Formula	Symmetry	Functional	Result
intermetallic Ni$_6$AlSn	#123	r2SCAN meta-GGA	EFG V$_{zz}$ (Al) -0.13 ×10²¹ V/m²; η$_Q$(Al) 0.00; Al quadrupolar coupling constant C$_Q$ (absolute value) 0.468 MHz; highest ν$_{NQR}$(Al) 0.141 MHz; EFG V$_{zz}$ (Sn) 3.19 ×10²¹ V/m²; η$_Q$(Sn) 0.00
TlSrUBr6	P-31c	r2SCAN+U	EFG V$_{zz}$ (Br) -8.08 ×10²¹ V/m²; η$_Q$(Br) 0.62; Br quadrupolar coupling constant C$_Q$ (absolute value) 60.3 MHz; highest ν$_{NQR}$(Br) 32.0 MHz
LaMn$_2$CmO$_6$	#26	r2SCAN+U	EFG V$_{zz}$ (La) -10.3 ×10²¹ V/m²; η$_Q$(La) 0.99; La quadrupolar coupling constant C$_Q$ (absolute value) 51.2 MHz; highest ν$_{NQR}$(La) 9.81 MHz; EFG V$_{zz}$ (Mn) -0.75 ×10²¹ V/m²; η$_Q$(Mn) 0.27
CuZr5S10	P1	r2SCAN meta-GGA	EFG V$_{zz}$ (Cu) -1.24 ×10²¹ V/m²; η$_Q$(Cu) 0.21; Cu quadrupolar coupling constant C$_Q$ (absolute value) 6.62 MHz; highest ν$_{NQR}$(Cu) 3.33 MHz
C$_8$H$_{24}$La$_2$O$_{20}$P$_4$	#2	r2SCAN+rVV10	EFG V$_{zz}$ (La) -7.01 ×10²¹ V/m²; η$_Q$(La) 0.40; La quadrupolar coupling constant C$_Q$ (absolute value) 34.9 MHz; highest ν$_{NQR}$(La) 7.36 MHz
ordered GeSe$_{1.5}$S$_{0.5}$	#8	r2SCAN+rVV10	EFG V$_{zz}$ (Ge) 1.57 ×10²¹ V/m²; η$_Q$(Ge) 0.70; Ge quadrupolar coupling constant C$_Q$ (absolute value) 7.42 MHz; highest ν$_{NQR}$(Ge) 1.19 MHz; EFG V$_{zz}$ (S) -16.9 ×10²¹ V/m²; η$_Q$(S) 0.61
niobium iron nitride Nb$_3$FeN	#63	r2SCAN meta-GGA	EFG V$_{zz}$ (Fe) -4.89 ×10²¹ V/m²; η$_Q$(Fe) 0.74; EFG V$_{zz}$ (N) -0.69 ×10²¹ V/m²; η$_Q$(N) 0.97; N quadrupolar coupling constant C$_Q$ (absolute value) 0.342 MHz; highest ν$_{NQR}$(N) 0.340 MHz
ScMg3Zr3	P63/m	r2SCAN meta-GGA	EFG V$_{zz}$ (Sc) 0.95 ×10²¹ V/m²; η$_Q$(Sc) 0.00; Sc quadrupolar coupling constant C$_Q$ (absolute value) 5.04 MHz; highest ν$_{NQR}$(Sc) 1.08 MHz; EFG V$_{zz}$ (Mg) -0.61 ×10²¹ V/m²; η$_Q$(Mg) 0.11
strontium iridium indium nitride Sr$_2$IrInN	#123	r2SCAN meta-GGA	EFG V$_{zz}$ (Sr) -6.37 ×10²¹ V/m²; η$_Q$(Sr) 0.60; Sr quadrupolar coupling constant C$_Q$ (absolute value) 47.0 MHz; highest ν$_{NQR}$(Sr) 7.60 MHz; EFG V$_{zz}$ (In) -3.74 ×10²¹ V/m²; η$_Q$(In) 0.00
Ra$_2$N$_2$I	#15	r2SCAN+rVV10	EFG V$_{zz}$ (Ra) -7.51 ×10²¹ V/m²; η$_Q$(Ra) 0.76; EFG V$_{zz}$ (N) -5.00 ×10²¹ V/m²; η$_Q$(N) 0.38; N quadrupolar coupling constant C$_Q$ (absolute value) 2.47 MHz; highest ν$_{NQR}$(N) 2.09 MHz
sodium lead tin sulfide Na$_2$PbSnS$_4$	#31	r2SCAN+rVV10	EFG V$_{zz}$ (Na) -0.68 ×10²¹ V/m²; η$_Q$(Na) 0.43; Na quadrupolar coupling constant C$_Q$ (absolute value) 1.70 MHz; highest ν$_{NQR}$(Na) 0.876 MHz; EFG V$_{zz}$ (Pb) -30.4 ×10²¹ V/m²; η$_Q$(Pb) 0.41
Mg2AgZn6	C2/m	r2SCAN meta-GGA	EFG V$_{zz}$ (Mg) -0.81 ×10²¹ V/m²; η$_Q$(Mg) 0.82; Mg quadrupolar coupling constant C$_Q$ (absolute value) 3.88 MHz; highest ν$_{NQR}$(Mg) 1.06 MHz; EFG V$_{zz}$ (Ag) 9.36 ×10²¹ V/m²; η$_Q$(Ag) 0.40
praseodymium cobalt silicide PrCoSi	#129	r2SCAN meta-GGA	EFG V$_{zz}$ (Co) -5.04 ×10²¹ V/m²; η$_Q$(Co) 0.70; Co quadrupolar coupling constant C$_Q$ (absolute value) 51.2 MHz; highest ν$_{NQR}$(Co) 10.4 MHz; EFG V$_{zz}$ (Si) 1.20 ×10²¹ V/m²; η$_Q$(Si) 0.31
lithium lead lutetium selenide LiPbLuSe$_3$	#12	r2SCAN meta-GGA	EFG V$_{zz}$ (Li) -0.087 ×10²¹ V/m²; η$_Q$(Li) 0.48; Li quadrupolar coupling constant C$_Q$ (absolute value) 0.084 MHz; highest ν$_{NQR}$(Li) 0.044 MHz; EFG V$_{zz}$ (Pb) 17.4 ×10²¹ V/m²; η$_Q$(Pb) 0.28
lithium radium tantalum nitride Li$_3$Ra$_2$TaN$_4$	#15	r2SCAN meta-GGA	EFG V$_{zz}$ (Ra) -25.5 ×10²¹ V/m²; η$_Q$(Ra) 0.61; EFG V$_{zz}$ (Ta) -4.37 ×10²¹ V/m²; η$_Q$(Ta) 0.71; Ta quadrupolar coupling constant C$_Q$ (absolute value) 335 MHz; highest ν$_{NQR}$(Ta) 68.0 MHz
RhIr2Al3	P4/mmm	r2SCAN meta-GGA	EFG V$_{zz}$ (Rh) 0.86 ×10²¹ V/m²; η$_Q$(Rh) 0.00
cesium gold bromide Cs$_5$Au$_4$Br	#71	r2SCAN meta-GGA	EFG V$_{zz}$ (Br) -0.109 ×10²¹ V/m²; η$_Q$(Br) 0.49; Br quadrupolar coupling constant C$_Q$ (absolute value) 0.815 MHz; highest ν$_{NQR}$(Br) 0.423 MHz
Ni2MnCl6	C2/m	r2SCAN+U+rVV10	EFG V$_{zz}$ (Ni) -0.40 ×10²¹ V/m²; η$_Q$(Ni) 0.39; Ni quadrupolar coupling constant C$_Q$ (absolute value) 1.56 MHz; highest ν$_{NQR}$(Ni) 0.802 MHz; EFG V$_{zz}$ (Mn) 1.08 ×10²¹ V/m²; η$_Q$(Mn) 0.85
C$_{12}$H$_7$ClFN$_3$	#2	r2SCAN+rVV10	EFG V$_{zz}$ (Cl) 35.7 ×10²¹ V/m²; η$_Q$(Cl) 0.14; Cl quadrupolar coupling constant C$_Q$ (absolute value) 70.6 MHz; highest ν$_{NQR}$(Cl) 35.4 MHz; EFG V$_{zz}$ (F) 27.1 ×10²¹ V/m²; η$_Q$(F) 0.19
calcium silver bismuth sulfide CaAgBiS$_3$	#11	r2SCAN meta-GGA	EFG V$_{zz}$ (Ag) 5.82 ×10²¹ V/m²; η$_Q$(Ag) 0.12; EFG V$_{zz}$ (Ca) 1.55 ×10²¹ V/m²; η$_Q$(Ca) 0.00; Ca quadrupolar coupling constant C$_Q$ (absolute value) 1.53 MHz; highest ν$_{NQR}$(Ca) 0.327 MHz
TlVO2F2	P21/m	r2SCAN meta-GGA	EFG V$_{zz}$ (Tl) -5.95 ×10²¹ V/m²; η$_Q$(Tl) 0.39; EFG V$_{zz}$ (V) 4.57 ×10²¹ V/m²; η$_Q$(V) 0.88; V quadrupolar coupling constant C$_Q$ (absolute value) 5.75 MHz; highest ν$_{NQR}$(V) 1.13 MHz
thallium silver magnesium chloride TlAgMgCl$_6$	#163	r2SCAN+rVV10	EFG V$_{zz}$ (Tl) 3.05 ×10²¹ V/m²; η$_Q$(Tl) 0.00; EFG V$_{zz}$ (Ag) -1.14 ×10²¹ V/m²; η$_Q$(Ag) 0.00; EFG V$_{zz}$ (Mg) 0.01 ×10²¹ V/m²; η$_Q$(Mg) 0.00
intermetallic Au$_{10}$Zn$_2$Bi	#69	r2SCAN meta-GGA	EFG V$_{zz}$ (Zn) 5.47 ×10²¹ V/m²; η$_Q$(Zn) 0.41; Zn quadrupolar coupling constant C$_Q$ (absolute value) 16.1 MHz; highest ν$_{NQR}$(Zn) 4.69 MHz; EFG V$_{zz}$ (Bi) 22.4 ×10²¹ V/m²; η$_Q$(Bi) 0.81
intermetallic Hf$_2$FeNi	#123	r2SCAN meta-GGA	EFG V$_{zz}$ (Hf) 3.01 ×10²¹ V/m²; η$_Q$(Hf) 0.00; Hf quadrupolar coupling constant C$_Q$ (absolute value) 245 MHz; highest ν$_{NQR}$(Hf) 52.5 MHz; EFG V$_{zz}$ (Fe) 1.08 ×10²¹ V/m²; η$_Q$(Fe) 0.00
La$_4$CSe$_3$	#13	r2SCAN+rVV10	EFG V$_{zz}$ (C) -0.15 ×10²¹ V/m²; η$_Q$(C) 0.58
TlSrVO4	P212121	r2SCAN meta-GGA	EFG V$_{zz}$ (Tl) -7.35 ×10²¹ V/m²; η$_Q$(Tl) 0.49; EFG V$_{zz}$ (Sr) -6.06 ×10²¹ V/m²; η$_Q$(Sr) 0.77; Sr quadrupolar coupling constant C$_Q$ (absolute value) 44.7 MHz; highest ν$_{NQR}$(Sr) 7.08 MHz
intermetallic Mg$_2$Zr$_2$Zn$_{15}$	#166	r2SCAN meta-GGA	EFG V$_{zz}$ (Mg) -0.16 ×10²¹ V/m²; η$_Q$(Mg) 0.00; Mg quadrupolar coupling constant C$_Q$ (absolute value) 0.760 MHz; highest ν$_{NQR}$(Mg) 0.228 MHz; EFG V$_{zz}$ (Zr) 0.99 ×10²¹ V/m²; η$_Q$(Zr) 0.00
MnNi2Pt3	Cmmm	r2SCAN meta-GGA	EFG V$_{zz}$ (Mn) -1.85 ×10²¹ V/m²; η$_Q$(Mn) 0.28; Mn quadrupolar coupling constant C$_Q$ (absolute value) 14.8 MHz; highest ν$_{NQR}$(Mn) 4.36 MHz
LaBiOSe$_2$	#129	r2SCAN+rVV10	EFG V$_{zz}$ (La) 11.5 ×10²¹ V/m²; η$_Q$(La) 0.00; La quadrupolar coupling constant C$_Q$ (absolute value) 57.2 MHz; highest ν$_{NQR}$(La) 12.3 MHz; EFG V$_{zz}$ (Bi) -44.9 ×10²¹ V/m²; η$_Q$(Bi) 0.00
hafnium iridium silicide Hf$_4$IrSi	#124	r2SCAN meta-GGA	EFG V$_{zz}$ (Si) 4.62 ×10²¹ V/m²; η$_Q$(Si) 0.00
sodium lanthanum sulfate (NaLa(SO$_4$)$_2$)	#2	r2SCAN meta-GGA	EFG V$_{zz}$ (Na) 0.58 ×10²¹ V/m²; η$_Q$(Na) 0.55; Na quadrupolar coupling constant C$_Q$ (absolute value) 1.46 MHz; highest ν$_{NQR}$(Na) 0.764 MHz; EFG V$_{zz}$ (La) -3.19 ×10²¹ V/m²; η$_Q$(La) 0.91
Co$_3$(C$_2$O$_4$)(SeO$_3$)$_2$	#12	r2SCAN+U	EFG V$_{zz}$ (C) 3.45 ×10²¹ V/m²; η$_Q$(C) 0.32; EFG V$_{zz}$ (Se) -35.1 ×10²¹ V/m²; η$_Q$(Se) 0.01